Computed values

| crystal | case | functional | remark | lowest stable charge state [e] |
|---|---|---|---|---|
| β-trisilicon tetranitride | defect pair of a substitutional P impurity at the Si site and a Si vacancy defect | HSE | P_Si–v_Si(-5) may not be converged; P_Si–v_Si can rearrange into a lower defect; shallow levels aren't counted | -5 |